We ran r2SCANh on ordered Mg0.5Hg0.5SiAs2 (I-4) and found that its volume of the unit cell (16 atoms) is 375.5 Å³ and its volume per atom is 23.47 Å³.